formula; symmetry; case; theory; remark; result
U(BH4)4; Cmcm; -; r2SCAN+rVV10; -; net magnetic moment μ 0.10 μB per atom
LaScZnAl; F-43m; -; r2SCAN; -; "reflectivity at 450 nm 56 %; reflectivity at 550 nm 53 %; reflectivity at 633 nm 57 %; reflectivity at 650 nm 58 %"
AlVWO6; P4_2nm; -; r2SCAN+U; the magnetic order is undecided; net magnetic moment μ 0.22 μB per atom
Na2MgSiTe4; I-42m; -; vdW-DF2; -; frequency of the lowest Γ-point optical mode (negative values denote imaginary frequencies) 64.19 1/cm
C6H10N4O; P-1; -; r2SCAN+rVV10; -; "electron DOS effective mass 9.2 m0; effective DOS N_c (T = 300 K) 7e+20 cm⁻³; E_CB2 − E_CB1 0.00 eV; effective mass of a hole (m*_h) 7.3 m0; hole density-of-states effective mass 8.0 m0; effective density of states at the valence band edge at 300 K 5.6e+20 cm⁻³"
Ca2Bi2Se5; P-3m1; interstitial H; HSE06; -; "charge-state transition level (-1/+1) referenced to the VBM 1.13 eV; charge-state transition level (-1/+1) under the CBM 0.31 eV"
CsPbCrCl6; P312; -; r2SCAN+U+rVV10 shifted to the HSE06 gap; -; "threshold energy for direct absorption of 1 per micrometer 3.53 eV; calculated onset–gap separation (E_onset − E_gap) 0.07 eV; threshold energy for direct absorption of 10 per micrometer 4.75 eV; absorption coefficient at 589 nm from direct transitions 0.00 per μm; ideal solar cell efficiency η (thickness L = 0.5 μm, direct absorption) 0.4 %"
Ba2Ag2ZnO2Se2; I4/mmm; -; r2SCAN; -; enthalpy of formation -1.59 eV/atom
Cs5U2F12; C2/m; -; r2SCAN+U; -; magnetic moment on the uranium atom 2.10 μB
HfCo2Si2; I4/mmm; Si 2p core level, reference: silicon, in space group 227; r2SCAN; -; "binding energy with respect to E_F 98.54 eV; core-electron binding energy shift (ΔCEBE) -0.25 eV; core-level shift in the initial-state approximation -0.09 eV; relaxation contribution to the binding energy shift -0.16 eV"
K2CN4O5; P2_1/c; -; r2SCAN; -; "hull distance 390 meV per atom; cohesive energy of the solid 4.25 eV/atom; ρ 2.27 g/cm³"
Ce2SbS5Br; P2_1/c; -; r2SCAN; -; "cerium 5d occupation number per atom 1.7; cerium 4f occupation number per atom 1.2; occupied Ce 4f band centre relative to the VBM -0.31 eV; antimony 5s occupation number per atom 1.7; occupied Sb 5s band centre relative to the VBM -9.14 eV; antimony 5p occupation number per atom 2.4"
barium hexafluoroarsenate; P-1; -; r2SCAN+rVV10; -; "effective mass of electrons in the layer plane 0.90 m0; electron DOS effective mass 0.89 m0; effective DOS N_c (T = 300 K) 2.1e+19 cm⁻³; E_CB2 − E_CB1 0.77 eV; effective mass of a hole (m*_h) 25 m0; effective hole mass in the layer plane 20 m0"
HgP2; Pna21; C on P's site, site 4a at 0.01 0.73 0.15; r2SCAN with HSE06 band edges; -; "charge-state transition level (-1/+1) referenced to the VBM 0.23 eV; charge-state transition level (-1/+1) under the CBM 1.69 eV"
Zr4Cr4MnFe3; Amm2; -; r2SCAN; -; "magnetization 0.20 T; spin polarization at E_F 23 %"
MnRh4CuAl2; P4/mmm; -; r2SCAN; metallic, and in good metals electrons carry most of the heat; "Pugh ratio (K/G) 2.15; compressional wave velocity 6.02 km s⁻¹; transverse sound velocity 3.22 km s⁻¹; average sound velocity 3.60 km s⁻¹; Debye temperature θ_D 453 K; theoretical minimum κ_L 1.2 W m⁻¹ K⁻¹"
MgAgAl4; C2/m; +2.4% biaxial strain in the (001) plane; vdW-DF; -; V/N 18.7 Å^3/atom
orthorhombic-I zirconium(IV) oxide; -; (0 0 1) surface plane, top layer O, then O and Zr; r2SCAN; -; "position of filled surface states above the valence band edge 0.50 eV; average surface stress (f_xx + f_yy)/2 (positive in tension) 0.1 N/m"
CaPdF6 (01-12) on MoSe2 (0001); -; -; r2SCAN+rVV10 with HSE06 band edges; -; "VBO (CaPdF6 relative to MoSe2) -3.76 eV; CBO (CaPdF6 relative to MoSe2) -0.723 eV"
amorphous In18Ge27Se55; -; -; r2SCAN with HSE06's shift; a learned potential made the glass; refractive index at 1550 nm 3.167
ZnBe3Se4; Pmn21; -; r2SCAN; -; r2SCAN electronic dielectric constant 5.78
Zr4In3Al; P4/mmm; -; r2SCAN; metallic, and in good metals electrons carry most of the heat; "Pugh ratio (K/G) 1.86; compressional wave velocity 4.95 km s⁻¹; transverse sound velocity 2.77 km s⁻¹; average sound velocity 3.08 km s⁻¹; Debye temperature θ_D 331 K; theoretical minimum κ_L 0.76 W m⁻¹ K⁻¹"
ZnBe3O4; Pmn21; -; r2SCAN; -; net magnetic moment μ 0.00 μB per atom
Nd2PtGe3; Pmm2; -; r2SCAN; -; "shear modulus of elasticity 50 GPa; Young's modulus of elasticity 128 GPa"